compound; symmetry; theory; result
Rb2In2(Te4O10)(TeO3)2; No. 2; rev-vdW-DF2; "unit cell volume (26 atoms) 451.9 Å³; volume per atom 17.38 Å³"
CaAgCuSi2; No. 22; rev-vdW-DF2; unit cell volume (20 atoms) 356.8 Å³
GeSi3O8; No. 143; DFT (PBEsol); unit cell volume (12 atoms) 195.9 Å³
Cu2PuCl6; No. 14; r²SCAN+U+rVV10; "unit cell volume 431.1 Å³; number of formula units Z 2"
L11 CoPt; No. 166; SevenNet-0 (machine-learned potential); unit cell volume (hexagonal axes, Z = 3) 82.30 Å³
NiAlSb; No. 166; r²SCAN+rVV10; "unit cell volume (hexagonal axes) 316.1 Å³; number of atoms in the cell 18; volume per atom 17.56 Å³"
NaGe3P3; No. 26; PBE0; unit cell volume (14 atoms) 319.9 Å³
SrCaTi2O6; Cmmm; r²SCAN+D3(BJ)-ATM; "unit cell volume 230.4 Å³; number of atoms in the cell 20"
C2Cl16Si6; No. 2; HSE06+D3; "unit cell volume (24 atoms) 627.6 Å³; volume per atom 26.15 Å³"
Zr3S; No. 167; r2SCAN meta-GGA; "unit cell volume (hexagonal axes) 523.7 Å³; number of formula units Z 6; volume per atom 21.82 Å³"
Ba3SnO4; No. 31; r2SCAN meta-GGA; "unit cell volume 324.0 Å³; number of atoms in the cell 16"
tetragonal CsAuI3; No. 139; r2SCAN meta-GGA; "unit cell volume 855.8 Å³; number of formula units Z 4; volume per atom 42.79 Å³"